- P63/mmc Hf2S(0001) on R-3m GeSb2Te4(0001): r2SCAN+rVV10 (remark: this method failed a lab check: work of separation) W_sep 2.38 J/m^2
- MgV2Br6 (C2/m): r2SCAN+U+rVV10 valence band DOS mass 5.7 m0, effective valence band density of states (300 K) 3.4e+20 per cm³, valence-band separation E_v1 − E_v2 within the VBM spin channel 0.01 eV